Crystal, Space group, Method, Computed band gap Eg [eV]
La-Ni-Ir compound La4NiIr, C2/m, DFT-r2SCAN, 0.0